Q: What does r2SCAN give for Si5Ge3 (space group P-43m, #215) (remark: doubtful: two programs disagree under PBEsol)?
A: The mixing energy relative to Ge and Si in the Fd-3m structure is 11.12 meV/atom.